DFT results

tetragonal Rb4TlCl5 (I4/m) was studied in r2SCAN+rVV10, where its electrons per atom (filled shells, Rb 4p) equals 6.0, its band centre from the valence band top (filled shells, Rb 4p) equals -9.17 eV, its electrons per atom (filled shells, Tl 6s) equals 1.9, its band centre from the valence band top (filled shells, Tl 6s) equals -3.14 eV, its electrons per atom (filled shells, Tl 6p) equals 0.8 and its electrons per atom (filled shells, Cl 3p) equals 5.7.
ScRh4ZnIn2 (P4/mmm) was studied in r2SCAN, where its electrons per atom (filled shells, Sc 3d) equals 1.7, its band centre from the Fermi level (filled shells, Sc 3d) equals -2.63 eV, its electrons per atom (filled shells, Rh 4d) equals 8.5, its band centre from the Fermi level (filled shells, Rh 4d) equals -2.34 eV, its electrons per atom (filled shells, Zn 3d) equals 10 and its band centre from the Fermi level (filled shells, Zn 3d) equals -7.05 eV.
orthorhombic VCr2Mn (Immm) was studied in r2SCAN, where its electrons per atom (filled shells, V 3d) equals 3.9, its band centre from the Fermi level (filled shells, V 3d) equals -1.74 eV, its electrons per atom (filled shells, Cr 3d) equals 5.1, its band centre from the Fermi level (filled shells, Cr 3d) equals -2.26 eV, its electrons per atom (filled shells, Mn 3d) equals 5.7 and its band centre from the Fermi level (filled shells, Mn 3d) equals -2.82 eV.
Within r2SCAN, tetragonal MgTaNi2 (P4/mmm) is found to have an electrons per atom (filled shells, Ta 5d) of 4.2, a band centre from the Fermi level (filled shells, Ta 5d) of -2.72 eV, an electrons per atom (filled shells, Ni 3d) of 8.9 and a band centre from the Fermi level (filled shells, Ni 3d) of -2.15 eV.
rhombohedral ZnGa12Al6 (R-3) was studied in r2SCAN, where its electrons per atom (filled shells, Al 3p) equals 2.0 and its band centre from the Fermi level (filled shells, Al 3p) equals -4.33 eV.
monoclinic Ba4RhAu (C2/c) was studied in r2SCAN+rVV10, where its electrons per atom (filled shells, Ba 5p) equals 6.0, its band centre from the Fermi level (filled shells, Ba 5p) equals -14.17 eV, its electrons per atom (filled shells, Rh 4d) equals 9.1, its band centre from the Fermi level (filled shells, Rh 4d) equals -1.91 eV, its electrons per atom (filled shells, Au 5d) equals 9.8 and its band centre from the Fermi level (filled shells, Au 5d) equals -4.85 eV.
Within r2SCAN, monoclinic LaRuGa (C2/m) is found to have an electrons per atom (filled shells, La 5d) of 2.2, a band centre from the Fermi level (filled shells, La 5d) of -2.29 eV, an electrons per atom (filled shells, La 4f) of 0.3, a band centre from the Fermi level (filled shells, La 4f) of -1.52 eV, an electrons per atom (filled shells, Ru 4d) of 7.4 and a band centre from the Fermi level (filled shells, Ru 4d) of -2.08 eV.
monoclinic Y6AgTe5 (C2/m) was studied in r2SCAN+rVV10, where its electrons per atom (filled shells, Ag 4d) equals 9.6, its band centre from the Fermi level (filled shells, Ag 4d) equals -5.46 eV, its electrons per atom (filled shells, Y 4d) equals 2.2, its band centre from the Fermi level (filled shells, Y 4d) equals -2.84 eV, its electrons per atom (filled shells, Te 5s) equals 1.6 and its band centre from the Fermi level (filled shells, Te 5s) equals -12.68 eV.
Within r2SCAN, cubic Pr2Ru2O7 (Fd-3m) is found to have an electrons per atom (filled shells, Pr 5d) of 1.2, a band centre from the valence band top (filled shells, Pr 5d) of -4.52 eV, an electrons per atom (filled shells, Ru 4d) of 5.9, a band centre from the valence band top (filled shells, Ru 4d) of -3.48 eV, an electrons per atom (filled shells, O 2p) of 4.9 and a band centre from the valence band top (filled shells, O 2p) of -4.09 eV.
hexagonal Cs6Ag2O (P63mc) was studied in r2SCAN, where its electrons per atom (filled shells, Cs 5p) equals 5.9, its band centre from the Fermi level (filled shells, Cs 5p) equals -10.92 eV, its electrons per atom (filled shells, Ag 4d) equals 10, its band centre from the Fermi level (filled shells, Ag 4d) equals -4.56 eV, its electrons per atom (filled shells, O 2p) equals 5.4 and its band centre from the Fermi level (filled shells, O 2p) equals -2.45 eV.
triclinic C10H4Cl2N2S (P-1) was studied in r2SCAN+rVV10, where its electrons per atom (filled shells, C 2p) equals 2.6, its band centre from the valence band top (filled shells, C 2p) equals -5.51 eV, its electrons per atom (filled shells, H 1s) equals 0.7, its band centre from the valence band top (filled shells, H 1s) equals -6.28 eV, its electrons per atom (filled shells, N 2p) equals 3.4 and its band centre from the valence band top (filled shells, N 2p) equals -4.58 eV.
triclinic C12H9NO4S2 (P-1) was studied in r2SCAN+rVV10, where its electrons per atom (filled shells, C 2p) equals 2.9, its band centre from the valence band top (filled shells, C 2p) equals -4.10 eV, its electrons per atom (filled shells, H 1s) equals 0.7, its band centre from the valence band top (filled shells, H 1s) equals -5.25 eV, its electrons per atom (filled shells, O 2p) equals 4.8 and its band centre from the valence band top (filled shells, O 2p) equals -2.88 eV.
monoclinic C12H16Cl2O2 (P21/c) was studied in r2SCAN+rVV10, where its electrons per atom (filled shells, Cl 3p) equals 5.1 and its band centre from the valence band top (filled shells, Cl 3p) equals -3.31 eV.
Within r2SCAN, rhombohedral Ba3Rh6PtB2 (R-3m) is found to have an electrons per atom (filled shells, Ba 5p) of 5.9, a band centre from the Fermi level (filled shells, Ba 5p) of -13.11 eV, an electrons per atom (filled shells, Rh 4d) of 8.4, a band centre from the Fermi level (filled shells, Rh 4d) of -2.11 eV, an electrons per atom (filled shells, Pt 5d) of 9.2 and a band centre from the Fermi level (filled shells, Pt 5d) of -2.78 eV.
orthorhombic TaV2Sb (Ama2) was studied in r2SCAN, where its electrons per atom (filled shells, Ta 5d) equals 4.3, its band centre from the Fermi level (filled shells, Ta 5d) equals -2.20 eV, its electrons per atom (filled shells, V 3d) equals 4.1, its band centre from the Fermi level (filled shells, V 3d) equals -1.45 eV, its electrons per atom (filled shells, Sb 5s) equals 1.4 and its band centre from the Fermi level (filled shells, Sb 5s) equals -10.98 eV.
AuSiP (R3m) was studied in r2SCAN, where its electrons per atom (filled shells, Au 5d) equals 9.7, its band centre from the valence band top (filled shells, Au 5d) equals -2.90 eV, its electrons per atom (filled shells, Si 3p) equals 2.6, its band centre from the valence band top (filled shells, Si 3p) equals -3.81 eV, its electrons per atom (filled shells, P 3p) equals 3.7 and its band centre from the valence band top (filled shells, P 3p) equals -3.55 eV.